First-principles data

crystal, space group, case, method, remark, unit-cell parameter b [angstrom]
CO2-III, Cmce, +2.4% uniaxial strain along [100], HSE06+D3, doubtful: two programs disagree under rev-vdW-DF2, 4.942